Cs2PdI2Cl4 (space group I4/mmm, No. 139) was studied in HSE06+SOC, where its Seebeck coefficient S_a of the undoped material at 900 K equals 240 uV/K and its undoped thermopower at 900 K with ∇T along c equals -701 uV/K.
Within v2-sregTM, CaSn2O5 (space group C2/c, No. 15) is found to have a m_e* of 0.30 mₑ.
Within DFT (r2SCAN), amorphous La63Si28Hf9 oxide (remark: a learned potential made the glass) is found to have a total dielectric constant (electronic + ionic) of 17.014.
Within DFT (r2SCAN), Mn8Sn (space group I4/mmm, No. 139) (+2% [001] uniaxial strain, lateral dimensions fixed) is found to have a mean NN distance of 2.321 angstrom, a minimum first-shell distance around Mn of 2.274 angstrom and a longest Mn–X distance (X = first-shell neighbor) of 2.846 angstrom.
Fr3IrF6 (space group C2/m) was studied in hybrid DFT (HSE06), where its calculated bandgap energy equals 4.01 eV.
Within DFT (r2SCAN), Sb3AlNAs3 (space group Cm, No. 8) ((001) biaxial strain, ε = -1.5%) (remark: doubtful: it relaxed to a cell whose proportions differ from the given one's by over 8%) is found to have a calculated bandgap energy of 0.30 eV.
Within DFT (r2SCAN), the (110) surface plane of AlTi3N4 (space group Pm-3m, No. 221) (terminated by half a layer of Ti2N2, with AlTiN2 beneath) is found to have a mean of the two principal surface stresses (tension positive) of 2.1 N/m.
Within DFT (r2SCAN), CdHfO3 (space group R-3, No. 148) is found to have a volume of 13.1 Å³/atom.
Within DFT (r2SCAN), La4Cu2ZnMoO12 (space group C2/m, No. 12) is found to have a hull distance of 23 meV/atom, a cohesion energy of 5.89 eV atom⁻¹ and a ρ_calc of 5.73 g cm⁻³.
Li2Zr2Ir2SnGe (space group P-4m2) was studied in hybrid DFT (HSE06), where its calculated minimum direct band gap equals 2.52 eV, its calculated band gap with SOC equals 2.06 eV and its calculated smallest direct gap including spin–orbit coupling (SOC) equals 2.42 eV.
Within hybrid DFT (HSE06), B on Al's site next to interstitial H in wurtzite AlN (space group P63mc) is found to have a (+1/-1) thermodynamic transition level above the valence band edge of 3.94 eV and a (+1/-1) thermodynamic transition level below the conduction band edge of 1.66 eV.
CsMgMoCl6 (space group P312) was studied in hybrid DFT (HSE06), where its max abs(m) in Mo atomic spheres equals 2.12 μ_B.
BaTiCuAs2 (space group I-4m2, No. 119) was studied in DFT (r2SCAN), where its avg. Im ε_inter for λ from 800 to 2500 nm equals 5.7.
Sn2TeI2 (space group R-3m) was studied in r²SCAN+rVV10, where its average atomic basin volume of tin from Bader analysis equals 25.5 Å^3, its average atomic basin volume of tellurium from Bader analysis equals 38.6 Å^3 and its average atomic basin volume of iodine from Bader analysis equals 47.7 Å^3.
Within DFT (r2SCAN), Ti8VSn2 (space group Immm, No. 71) is found to have a max. atomic-sphere spin moment m_s of 1.27 μ_B.
Within DFT (PBEsol), Zn substituting for Ga in BaMnGa3 (space group P4/mmm) (1 in 18) (remark: doubtful) is found to have a substitutional energy of 0.84 eV.
S_{F} in Ba3Sc(CO3)F7 (space group Cmcm, No. 63) (site multiplicity 16, Wyckoff letter h, frac. coords 0.12 0.24 0.5) was studied in r²SCAN with HSE06 band edges (remark: further charges may be stable), where its free-to-bound emission linewidth at room temperature (electron capture in charge state 0) equals 0.72 eV.
Within DFT (r2SCAN), ScZrN (space group P3m1, No. 156) is found to have a density of states within about 0.4 eV of the Fermi energy of 0.693 states/eV per atom.
Within r²SCAN+rVV10, a neutral O vacancy in Sn5O6 (space group P21/c) (site 4e at 0.46 0.19 0.13, O-rich) is found to have a formation energy before geometry optimization of 4.28 eV and a net magnetic moment change Δμ of 0.0 μ_B.
Within SevenNet-0 (machine-learned potential), TaNbV3 (space group Cm, No. 8) (at p = 12 GPa) (remark: without LO-TO splitting) is found to have a highest phonon wavenumber at q = 0 (without LO–TO splitting) of 242 cm^-1.
Electrons in WGe2 (space group I4/mmm) was studied in HSE06+SOC, where its S (900 K, doping 1e+18 cm⁻³) equals -19 uV/K, its S (900 K, doping 1e+19 cm⁻³) equals -19 uV/K, its S (900 K, doping 1e+20 cm⁻³) equals -22 uV/K and its S (900 K, doping 1e+21 cm⁻³) equals -42 uV/K.
Within DFT (r2SCAN), ZrV3C (space group Pnma, No. 62) is found to have a density of states at the Fermi level of 0.85 per eV per atom.
Within DFT (r2SCAN), CaEu2ReO6 (space group P2_1/c, No. 14) is found to have an average atomic basin volume of calcium from Bader analysis of 10.9 Å^3, an average atomic basin volume of europium from Bader analysis of 16.6 Å^3, an average atomic basin volume of rhenium from Bader analysis of 10.0 Å^3 and an average atomic basin volume of oxygen from Bader analysis of 13.3 Å^3.
Ag2CuO(SeO3) (space group P21/m) was studied in r²SCAN+rVV10, where its enthalpy of formation equals -0.56 eV atom⁻¹.
Within DFT (r2SCAN), the 99Ru Mössbauer spectrum of Ca2RuPdSn4 (space group Amm2) is found to have a δ(Ru) relative to metallic Ru of -0.54 mm/s, a nuclear quadrupole coupling constant of ruthenium of -0.34 mm/s, an electric field gradient V_zz at Ru of -4.42 ×10²¹ V/m² and a quadrupole asymmetry parameter for ruthenium of 0.58.
La3MgBi5 (space group P6_3/mcm, No. 193) was studied in r²SCAN+rVV10, where its Fermi-level DOS projected onto La 5d orbitals (per eV per La atom) equals 0.35, its Fermi-level DOS projected onto La 4f orbitals (per eV per La atom) equals 0.13, its Fermi-level DOS projected onto Bi 6s orbitals (per eV per Bi atom) equals 0.012 and its Fermi-level DOS projected onto Bi 6p orbitals (per eV per Bi atom) equals 0.69.
TiW3 (space group Fm-3m) was studied in DFT (r2SCAN) (remark: without LO-TO splitting), where its highest phonon wavenumber at q = 0 (without LO–TO splitting) equals 297 cm^-1.
Sc5Ag4Au (space group P4/mmm, No. 123) was studied in DFT (r2SCAN), where its density of states at the Fermi level equals 0.67 per eV per atom.
tetragonal MgF2 (110) covered by tetragonal ZnP2 (001) was studied in r²SCAN+rVV10 with HSE06 band edges, where its VBM of ZnP2 relative to MgF2 equals 6.13 eV and its CBM of ZnP2 relative to MgF2 equals -1.37 eV.
Ba3Ga2N4 (space group C2/c, No. 15) was studied in DFT (r2SCAN), where its valence-band hole effective mass at an angle of 15° to the reciprocal axis a* equals 1.1 mₑ, its m_h* (15° from c) equals 1.8 mₑ and its hole effective mass along b equals 5.1 mₑ.
Within DFT (r2SCAN), Eu2MgIrO6 (space group P2_1/c, No. 14) is found to have a μ_0M_s of 1.08 T and a spin polarization ratio at the Fermi level of 100 %.
Within r²SCAN+rVV10 with HSE06 band edges, V_{Sb} in Ca2AuSb (space group Fm-3m, No. 225) (defect formation energy minimized over growth conditions) is found to have a formation energy at the VBM for charge state +3 of 2.34 eV, a formation energy at the VBM for charge state +2 of 1.86 eV, a formation energy at the VBM for charge state +1 of 1.51 eV and a formation energy at the VBM for charge state 0 of 1.58 eV.